DFT results

With r2SCAN, we obtain for Sr2MgAu3Ge4 (space group P-4m2) a worst-axis resistivity scaling figure of merit ρ<sub>0</sub> × λ of 40.1 ×10⁻¹⁶ Ω m².
With r2SCAN, we obtain for EuCuOSe (space group P4/nmm) a hyperbolic window width of 0.04 eV and a mean imaginary dielectric constant ε₂ due to interband transitions at wavelengths of 800 to 2500 nm of 4.4.
Calculations on ZrTiPt<sub>2</sub>Si<sub>2</sub> (space group No. 115) with MACE-MPA-0+D3(BJ) (machine-learned potential) yield an elastic stiffness coefficient c<sub>44</sub> of 73.78 GPa, a polycrystalline Poisson's ratio ν (Hill average) of 0.346, a longitudinal sound speed in the polycrystalline material of 5.545 km s⁻¹, an isotropic aggregate V<sub>S</sub> of 2.692 km s⁻¹ and a Debye temperature from elastic constants of 346.2 K.
Calculations on LiSrSeCl (space group No. 166) with r²SCAN+rVV10 yield a hole effective mass in the ab plane of 1.4 m_0.
Calculations on NaBC (space group No. 194) with r2SCAN yield a G-modulus of 119 GPa and a tensile modulus of 280 GPa.
Calculations on InV<sub>3</sub>O<sub>8</sub> (space group No. 5) with r²SCAN+U yield a bulk modulus B of 94 GPa.
Calculations on Pm-3m YB6(111) on P-3m1 HfSe2(0001) with r²SCAN+rVV10 with HSE06 band edges (remark: this method failed a lab check: a barrier's change between two metals on one substrate) yield a Schottky barrier height for electrons of 0.19 eV and a Schottky barrier height for holes of 0.81 eV.
With r²SCAN+rVV10, we obtain for Sr<sub>3</sub>B<sub>2</sub>Se<sub>6</sub> (space group No. 15) (T/K = 600) a 50% quantile of the κ<sub>L</sub>-weighted phonon frequency distribution of 36 cm^-1 and a 90% quantile of the κ<sub>L</sub>-weighted phonon frequency distribution of 81 cm^-1.
Calculations on ErPt<sub>3</sub>/ZnO(000-1) with r²SCAN with HSE06 band edges (remark: this method failed its lab check; 4f levels left out) yield a Schottky barrier height for holes of 2.57 eV.
Calculations on In2GaAlP3Sb (space group Cm) (+1% biaxial strain in the (001) plane) with optB88-vdW yield a mean atomic volume of 26.2 Å³ per atom.
Experiment gives unstrained AgInSe2 (chalcopyrite, I-42d) a density of 5.8 g/cm³. Calculations on AgInSe<sub>2</sub> (space group No. 84) (ε_[100] = -1%, uniaxial) with HSE06 yield a c-axis lattice parameter of 6.890 Å, a theoretical density of 4.163 g/cm³, a nearest-neighbor distance averaged over all atoms of 2.523 Å, a shortest center-to-vertex distance in the Ag coordination polyhedron of 2.489 Å, a longest Ag–X distance (X = first-shell neighbor) of 2.492 Å and a mean lateral strain ε<sub>lat</sub> of -0.048 %.
With r2SCAN, we obtain for YMgAu<sub>4</sub>Ga<sub>2</sub> (space group No. 166) a closest Au–Ga contact distance of 2.68 Å, a closest Mg–Au contact distance of 2.74 Å and a closest Y–Au contact distance of 3.01 Å.
Calculations on Ga vacancy in BaGaSnH (space group P3m1) (in equilibrium with the phases into which the crystal would decompose) with r²SCAN with HSE06 band edges (remark: further charges may be stable) yield a defect formation energy at the valence band maximum (q = 0) of 2.49 eV, a defect formation energy at the valence band maximum (q = -1) of 2.60 eV, a defect formation energy at the valence band maximum (q = -2) of 2.83 eV and a defect formation energy at the valence band maximum (q = -3) of 3.46 eV.
Calculations on MgCd<sub>5</sub>Te<sub>6</sub> (space group No. 156) with r2SCAN yield a theoretical density of 5.330 g/cm³, a nearest-neighbor distance averaged over all atoms of 2.831 Å, a lattice parameter a of 4.626 Å, a c-axis lattice parameter of 22.73 Å and a ⟨d<sub>NN</sub>⟩ (Cd site, 4-fold coordination) of 2.841 Å.
With r²SCAN+U, we obtain for Ag3NiNbO5 (space group P-1) a mean atomic volume of 13.7 Å³ per atom.
With r2SCAN, we obtain for Ba<sub>2</sub>CuTaO<sub>6</sub> (space group No. 225) a largest magnetic moment from the spin density integrated over an atomic sphere of 0.98 Bohr magnetons.